DFT results

| Compound | Space group | System | Method | Remark | Result |
|---|---|---|---|---|---|
| Ti₂WP₂ | P4/mbm | - | PBEsol+DMFT | - | Sommerfeld coefficient γ 7.730 mJ/(mol K²) |
| Ca₂PdNbO₆ | P2₁/m | - | r²SCAN | - | vibrational entropy S_vib at T = 50 K 9 J/(mol K); vibrational entropy S_vib at T = 100 K 44 J/(mol K); vibrational entropy S_vib at T = 200 K 127 J/(mol K); vibrational entropy S_vib at T = 298 K 199 J/(mol K); vibrational entropy S_vib at T = 600 K 352 J/(mol K); vibrational entropy S_vib at T = 1000 K 475 J/(mol K) |
| Na4PuHf3S8 | R-3m | - | r²SCAN | - | E_hull 52 meV per atom; atomisation energy per atom 4.86 eV/atom; D(E_F) 0.33 per eV per atom; band-structure Sommerfeld coefficient γ_band 12.5 mJ/(mol K²); ρ 5.75 g cm⁻³; formation energy with SOC -1.716 eV/atom |
| CsY(SeO3)2 | Pa-3 | - | r²SCAN | - | isochoric molar heat capacity at 50 K 62 J/(mol K); isochoric molar heat capacity at 100 K 116 J/(mol K); isochoric molar heat capacity at 200 K 170 J/(mol K); isochoric molar heat capacity at 298 K 198 J/(mol K); isochoric molar heat capacity at 600 K 232 J/(mol K); isochoric molar heat capacity at 1000 K 243 J/(mol K) |
| AgGa₃Al₆ | Cmc2₁ | - | r²SCAN | - | E_hull 117 meV per atom; atomisation energy per atom 3.18 eV/atom; D(E_F) 0.34 per eV per atom; band-structure Sommerfeld coefficient γ_band 8.0 mJ/(mol K²); ρ 4.51 g cm⁻³ |
| ZrSnTe | P4/nmm | - | PET-OMAD-S (machine-learned potential) | - | entropy at 298.15 K 114.21 J/(mol K) |
| Cu₈ZnAl₄ | Pmm2 | - | r²SCAN | - | E_hull 97 meV per atom; atomisation energy per atom 3.74 eV/atom; D(E_F) 0.23 per eV per atom; band-structure Sommerfeld coefficient γ_band 7.0 mJ/(mol K²); ρ 6.72 g cm⁻³ |
| Ag3NpSe4 | C2/m | - | r²SCAN | - | E_hull 41 meV per atom; atomisation energy per atom 3.56 eV/atom; D(E_F) 0.33 per eV per atom; band-structure Sommerfeld coefficient γ_band 6.24 mJ/(mol K²); ρ 7.90 g cm⁻³; formation energy with SOC -0.661 eV/atom |
| Li₄RhIrGa₂ | P4̄m2 | - | r²SCAN | - | E_hull 0.0 meV per atom; atomisation energy per atom 3.54 eV/atom; D(E_F) 0.29 per eV per atom; band-structure Sommerfeld coefficient γ_band 5.44 mJ/(mol K²); ρ 7.33 g cm⁻³; formation energy with SOC -0.463 eV/atom |
| amorphous Si₀.₆₁Y₀.₃₉O₁.₁₁₉N₀.₄₅₇ | - | - | r2SCAN+rVV10 | a learned potential made the glass | vibrational entropy at 300 K 1.89 k_B per atom; zero-point energy 89.9 meV per atom |
| BaSrAl₂Si₂ | P3̄m1 | - | r²SCAN | - | E_hull 1 meV per atom; atomisation energy per atom 3.86 eV/atom; D(E_F) 0.42 per eV per atom; band-structure Sommerfeld coefficient γ_band 5.94 mJ/(mol K²); ρ 3.51 g cm⁻³ |
| Al₂CS | P4̄m2 | - | PBEsol | - | lowest zone-centre optic mode frequency (negative when imaginary) 219.5 1/cm; α_V/3 (300 K) 4.282 ppm/°C; linear thermal expansivity normal to the c-axis at 300 K 2.919 ppm/°C; linear thermal expansion coefficient parallel to the c axis at 300 K 7.008 ppm/°C; Grüneisen parameter at 300 K 0.750; heat capacity C_p at 300 K 74.08 J/(mol K) |
| ZnAlPSe | R3m | - | r²SCAN | - | isochoric molar heat capacity at 50 K 21.6 J/(mol K); isochoric molar heat capacity at 100 K 48.8 J/(mol K); isochoric molar heat capacity at 200 K 77.6 J/(mol K); isochoric molar heat capacity at 298 K 88.4 J/(mol K); isochoric molar heat capacity at 600 K 96.8 J/(mol K); isochoric molar heat capacity at 1000 K 98.8 J/(mol K) |
| La₂NiAl₆Si₄ | R3̄m | - | r²SCAN | - | E_hull 0.0 meV per atom; atomisation energy per atom 4.54 eV/atom; D(E_F) 0.22 per eV per atom; band-structure Sommerfeld coefficient γ_band 6.9 mJ/(mol K²); ρ 3.88 g cm⁻³ |
| Sr₃CrN₃ | P6₃/m | - | r²SCAN | - | vibrational entropy S_vib at T = 50 K 17.5 J/(mol K); vibrational entropy S_vib at T = 100 K 58.8 J/(mol K); vibrational entropy S_vib at T = 200 K 133.0 J/(mol K); vibrational entropy S_vib at T = 298 K 186.9 J/(mol K); vibrational entropy S_vib at T = 600 K 296.1 J/(mol K); vibrational entropy S_vib at T = 1000 K 381.5 J/(mol K) |
| Ni₃InGe₂ | P6/mmm | element: In | a learned potential, harmonic, at constant volume, without any electrons' part, on a structure that the potential relaxed and DFT didn't | - | lattice specific heat C_v at 298 K (harmonic phonons, ML potential) 139.8 J/(mol K) |
| Sc₃ZrO₆ | P2₁/m | - | r²SCAN | - | E_hull 70 meV per atom; atomisation energy per atom 7.16 eV/atom; D(E_F) 0.06 per eV per atom; band-structure Sommerfeld coefficient γ_band 1.4 mJ/(mol K²); ρ 4.83 g cm⁻³ |
| Ba2AlS4 | P21/m | - | r2SCAN+rVV10 | - | E_hull 90 meV per atom; atomisation energy per atom 4.81 eV/atom; D(E_F) 0.08 per eV per atom; band-structure Sommerfeld coefficient γ_band 1.26 mJ/(mol K²); ρ 3.86 g cm⁻³ |
| SrCaLa₂ | R3m | - | r²SCAN | - | E_hull 36 meV per atom; atomisation energy per atom 2.90 eV/atom; D(E_F) 0.79 per eV per atom; band-structure Sommerfeld coefficient γ_band 7.44 mJ/(mol K²); ρ 3.79 g cm⁻³ |
| C₂H₃O₃PPb | R3̄ | - | r2SCAN+rVV10 | - | isochoric molar heat capacity at 50 K 41 J/(mol K); isochoric molar heat capacity at 100 K 72 J/(mol K); isochoric molar heat capacity at 200 K 108 J/(mol K); isochoric molar heat capacity at 298 K 134 J/(mol K); isochoric molar heat capacity at 600 K 183 J/(mol K); isochoric molar heat capacity at 1000 K 212 J/(mol K) |
| ScMgPdIn | F4̄3m | - | r²SCAN | - | E_hull 89 meV per atom; atomisation energy per atom 3.63 eV/atom; D(E_F) 0.30 per eV per atom; band-structure Sommerfeld coefficient γ_band 2.84 mJ/(mol K²); ρ 6.51 g cm⁻³ |
| Cu3AsSe4 | I-42m | - | r²SCAN | - | isochoric molar heat capacity at 50 K 73.6 J/(mol K); isochoric molar heat capacity at 100 K 140.0 J/(mol K); isochoric molar heat capacity at 200 K 180.8 J/(mol K); isochoric molar heat capacity at 298 K 190.4 J/(mol K); isochoric molar heat capacity at 600 K 197.6 J/(mol K); isochoric molar heat capacity at 1000 K 198.4 J/(mol K) |
| Ti2MoAl | Fm-3m | - | PBEsol | - | lowest zone-centre optic mode frequency (negative when imaginary) 167.2 1/cm; α_V/3 (300 K) 7.205 ppm/°C; Grüneisen parameter at 300 K 1.409; heat capacity C_p at 300 K 92.80 J/(mol K); entropy at 298.15 K 106.92 J/(mol K) |
| Sr₂IrIn | Amm2 | - | r²SCAN | - | E_hull 132 meV per atom; atomisation energy per atom 3.61 eV/atom; D(E_F) 0.47 per eV per atom; band-structure Sommerfeld coefficient γ_band 4.48 mJ/(mol K²); ρ 6.53 g cm⁻³; formation energy with SOC -0.318 eV/atom |